Compound	Space group	Method	Longitudinal modulus used as AMSET input [GPa]
BeGa2Te4	I-4	strained cells' stresses (r²SCAN+rVV10)	77